Calculated properties

Q: What does rVV10 give for VHf2S3Se3 (space group P3m1) (on the lattice of VPt2S3Se3)?
A: The lowest q = 0 optical phonon frequency ν$_{opt}$ (minus sign if imaginary) is 38.50 cm⁻¹.

Q: What does PBEsol give for Ca$_2$TeH$_2$ (space group I4/mmm)?
A: The lowest q = 0 optical phonon frequency ν$_{opt}$ (minus sign if imaginary) is 115.0 cm⁻¹.

Q: What does r²SCAN give for Cu$_2$Lu$_2$STe$_3$ (space group C2) (cell parameters taken from Cu$_2$In$_2$STe$_3$)?
A: The lowest q = 0 optical phonon frequency ν$_{opt}$ (minus sign if imaginary) is 29.04 cm⁻¹.

Task: estimate the r²SCAN result for Hg$_3$PClI$_2$ (space group Pm).
Answer: lowest q = 0 optical phonon frequency ν$_{opt}$ (minus sign if imaginary) 23.21 cm⁻¹

Task: estimate the SevenNet-0 (machine-learned potential) result for trilead tetraoxide (space group Pbam).
Answer: lowest q = 0 optical phonon frequency ν$_{opt}$ (minus sign if imaginary) 32.63 cm⁻¹

Task: estimate the PET-MAD-S 1.6 (machine-learned potential) result for ScSbV$_2$O$_8$ (space group P2).
Answer: lowest q = 0 optical phonon frequency ν$_{opt}$ (minus sign if imaginary) 23.54 cm⁻¹

Task: estimate the N12 result for TiTa2Mo (space group P4/mmm).
Answer: lowest q = 0 optical phonon frequency ν$_{opt}$ (minus sign if imaginary) 87.23 cm⁻¹

Q: What does SevenNet-0 (machine-learned potential) give for CaCuTeF (space group P4/nmm) ((001)-plane biaxial strain: -1.5%)?
A: The lowest q = 0 optical phonon frequency ν$_{opt}$ (minus sign if imaginary) is 40.28 cm⁻¹.

Task: estimate the PET-OMat-S (machine-learned potential) result for Fe$_3$NiCo$_2$ (space group Cmmm).
Answer: lowest q = 0 optical phonon frequency ν$_{opt}$ (minus sign if imaginary) 106.8 cm⁻¹

Q: What does PBEsol give for NbV$_2$RuN$_4$ (space group P3m1)?
A: The lowest q = 0 optical phonon frequency ν$_{opt}$ (minus sign if imaginary) is 107.7 cm⁻¹.

Q: What does r²SCAN give for BeIn2SiN4 (space group I-42m)?
A: The lowest q = 0 optical phonon frequency ν$_{opt}$ (minus sign if imaginary) is 157.5 cm⁻¹, the κ$_l$,avg (300 K) is 24.27 W/m·K, the 300 K lattice thermal conductivity (LTC) transverse to the c axis is 21.61 W/m·K, the c-axis κ$_{lat}$ at 300 K is 29.59 W/m·K and the directionally averaged lattice thermal conductivity at 300 K without isotope scattering is 24.34 W/m·K.

Q: What does HSE06 give for ScInSe2 (space group P63/mmc)?
A: The lowest q = 0 optical phonon frequency ν$_{opt}$ (minus sign if imaginary) is 36.02 cm⁻¹.

Q: What does PBEsol give for Fr$_2$CsK$_3$Cl$_6$ (space group C2/m) (cell parameters taken from Fr$_2$CsK$_3$Br$_6$)?
A: The lowest q = 0 optical phonon frequency ν$_{opt}$ (minus sign if imaginary) is 29.84 cm⁻¹, the average ε$_∞$ is 2.354 and the directionally averaged long-wavelength refractive index is 1.534.

Q: What does PBEsol give for TaTiNb$_4$Si$_4$ (space group P4/m) ((001)-plane biaxial strain: +0.5%)?
A: The lowest q = 0 optical phonon frequency ν$_{opt}$ (minus sign if imaginary) is 112.3 cm⁻¹.

Task: estimate the HSEsol result for IrGe (space group P6$_3$/mmc).
Answer: lowest q = 0 optical phonon frequency ν$_{opt}$ (minus sign if imaginary) 85.98 cm⁻¹

Q: What does PET-MAD-S 1.6 (machine-learned potential) give for KLi$_2$F$_3$ (space group Immm)?
A: The lowest q = 0 optical phonon frequency ν$_{opt}$ (minus sign if imaginary) is 133.9 cm⁻¹.